First-principles data

compound; symmetry; theory; remark; result
CuLiS; P63/mmc; SevenNet-0 (machine-learned potential); -; "unit-cell volume 90.19 Å³; number of formula units Z 2"
sinoite (disilicon dinitride oxide); -; TM; -; "unit-cell volume 236.5 Å³; number of atoms in the cell 20"
YSbO3; R3m; PET-OMat-S (machine-learned potential); -; "unit-cell volume (hexagonal axes) 273.4 Å³; number of formula units Z 3; volume per atom 18.22 Å³"
TaW4; R-3m; DFT (r2SCAN); -; "unit-cell volume (hexagonal axes) 243.5 Å³; number of formula units Z 3; volume per atom 16.23 Å³"
ScK3Cl6; R-3; r2SCAN+rVV10; -; "unit-cell volume (hexagonal axes, Z = 6) 1865 Å³; volume per atom 31.08 Å³"
BaPtSi2; Pmmn; DFT (r2SCAN); -; unit-cell volume (8 atoms) 180.5 Å³
Hf3NbC2Si2; P3m1; revTPSS; -; "unit-cell volume 118.3 Å³; number of atoms in the cell 8"
EuMnO3; Pnma; optB88-vdW; -; unit-cell volume (Z = 4) 224.6 Å³
CsNa2H2F; Immm; hybrid DFT (HSE06); -; "unit-cell volume 227.5 Å³; number of formula units Z 2"
AlIn2As3; P-3m1; PET-OMAD-S (machine-learned potential); -; unit-cell volume (6 atoms) 126.3 Å³
ZnMg4S2Se3; Imm2; DFT (r2SCAN); -; "unit-cell volume 481.6 Å³; number of formula units Z 2"
Na4IF3; Pm-3m; DFT (PBEsol); -; "unit-cell volume 158.4 Å³; number of atoms in the cell 8"
CaCdSi; Cmcm; MACE-MPA-0 (machine-learned potential); doubtful: it relaxed to a cell whose proportions differ from the given one's by over 8%; unit-cell volume (Z = 4) 272.6 Å³
AuAg2K3Cl6; C2/m; rev-vdW-DF2; -; "unit-cell volume 886.6 Å³; number of formula units Z 2"
hcp scandium; -; DFT (r2SCAN); -; "unit-cell volume 49.79 Å³; number of atoms in the cell 2"
In2GaNpCl6; R3; r2SCAN+rVV10; -; "unit-cell volume (hexagonal axes) 885.6 Å³; number of atoms in the cell 30; volume per atom 29.52 Å³"
Pb2Cu3B4O11; P2/c; r2SCAN+U; -; unit-cell volume (40 atoms) 472.0 Å³
Au3Tm; Pmmn; PBE0; -; "unit-cell volume 154.1 Å³; number of formula units Z 2"
ordered BeSn0.5Ge0.5P2; I-4; DFT (r2SCAN); -; "unit-cell volume 299.2 Å³; number of atoms in the cell 16"
ZrAl2BaO6; P4/mmm; DFT (r2SCAN); -; "unit-cell volume 104.7 Å³; number of atoms in the cell 10"
Zn2SSe; P-4m2; PBEsol+D3(BJ); -; "unit-cell volume 82.97 Å³; number of atoms in the cell 4"
Mo3SSe5; P3m1; DFT-LDA; -; unit-cell volume (Z = 1) 169.7 Å³
Eu2SiSe4; P21; r2SCAN+rVV10; -; "unit-cell volume 372.7 Å³; number of atoms in the cell 14"
ordered HfS0.5SeTe0.5; P3m1; SCAN+rVV10; -; "unit-cell volume 155.0 Å³; number of atoms in the cell 6"
silver indium sulfide; P63/mmc; DFT (PBEsol); -; unit-cell volume (Z = 2) 155.6 Å³
GaLi5Ge2O8; Cc; hybrid DFT (HSE06); -; "unit-cell volume 675.2 Å³; number of atoms in the cell 64"
Ti2Ir2BiSb; P-4m2; B3PW91; -; unit-cell volume (6 atoms) 118.6 Å³
Hg2Cu4Si2Te7S; P1; DFT (r2SCAN); -; "unit-cell volume 431.5 Å³; number of formula units Z 1; volume per atom 26.97 Å³"
TiW2; P-3m1; AM05; -; "unit-cell volume 46.24 Å³; number of formula units Z 1"
cesium sulfide; P63/mmc; r2SCAN+rVV10; -; "unit-cell volume 221.2 Å³; number of formula units Z 2"
iron(II) fluoride; P42/mnm; DFT (PBEsol); -; "unit-cell volume 69.46 Å³; number of formula units Z 2; volume per atom 11.58 Å³"
ZnPd4La; P-6m2; DFT (PBEsol); -; "unit-cell volume 106.9 Å³; number of atoms in the cell 6"